Calculated properties

Ge1 Ni1 Pt1 (P63/mmc, #194) by PBEsol -> cell volume (Z = 2) 81.28 Å³, volume per atom 13.55 Å³
Au1 Ca2 Mg1 (P4/mmm, #123) by BLYP -> unit-cell volume (Z = 1) 109.5 Å³
YScAl4N6 (Cm) by r2SCAN -> cell volume 287.5 Å³, number of atoms in the cell 24
Mo3 Zr1 (Immm, #71) by MACE-MPA-0 (machine-learned potential) -> cell volume V 135.7 Å³, number of atoms in the cell 8
Cs2 F5 Nb1 O1 Rb1 (I4mm, #107) by r2SCAN -> cell volume V 416.2 Å³, number of atoms in the cell 20, volume per atom 20.81 Å³
As2 Eu1 Sr1 (P-62m, #189) by r2SCAN+rVV10 -> cell volume 351.0 Å³, number of atoms in the cell 12
C1 O5 Ti4 (C2/m, #12) by MACE-MPA-0 (machine-learned potential) -> unit-cell volume 220.4 Å³, number of formula units Z 2
C1 Ge1 Si2 (P3m1, #156) by PET-OMAD-S (machine-learned potential) -> unit cell volume (12 atoms) 180.1 Å³
Co1 Ge4 Nb4 Pt3 (Pm, #6) by MACE-MPA-0 (machine-learned potential) -> volume of the unit cell 187.1 Å³, number of formula units Z 1
Ti1 Y1 (Pbcm, #57) by r2SCAN -> volume of the unit cell (8 atoms) 205.6 Å³
Cu1 Lu1 Sn1 (P63mc, #186) by PBEsol -> volume of the conventional unit cell 119.0 Å³, number of formula units Z 2, volume per atom 19.83 Å³
α-SnO (P4/nmm) by PBE+D3(BJ) -> unit-cell volume 69.93 Å³, number of formula units Z 2
Ba2ZnSe3 (Pnma) by HSEsol -> cell volume V 693.6 Å³, number of atoms in the cell 24
gallium(II) oxide (GaO) (Imm2, #44) by r2SCAN -> unit cell volume (Z = 4) 122.3 Å³
Cu2 Sm1 Sn2 (P4/nmm, #129) by r2SCAN -> unit cell volume (Z = 2) 205.6 Å³
As1 Li2 O6 Ta1 (R-3, #148) by PET-OMAD-S (machine-learned potential) -> volume of the unit cell (hexagonal axes) 291.4 Å³, number of atoms in the cell 30
Ba2PbSnO6 (P4/mmm) by r2SCAN -> cell volume V (10 atoms) 149.9 Å³
Li1 Mg1 Pt2 Sc2 (P-1, #2) by rev-vdW-DF2 -> volume of the conventional unit cell (Z = 1) 107.1 Å³
C4 Si2 Ti3 V3 (P3m1, #156) by PET-OMAD-S (machine-learned potential) -> volume of the conventional unit cell 131.8 Å³, number of atoms in the cell 12, volume per atom 10.98 Å³
Rb2NaZrOF5 (I4mm) by SevenNet-l3i5 (machine-learned potential) -> unit-cell volume 352.3 Å³, number of atoms in the cell 20
Pd1 Si2 Zr2 (C2/m, #12) by PBEsol -> unit cell volume (20 atoms) 334.6 Å³
Hf2 Mo1 Pd1 (Fm-3m, #225) by r2SCAN -> unit cell volume (16 atoms) 285.4 Å³
MgZn2O3 (I-4m2) by PBEsol -> unit cell volume (Z = 2) 142.2 Å³
HfSiO4 (P21/c) by PBEsol+U -> cell volume V (12 atoms) 119.5 Å³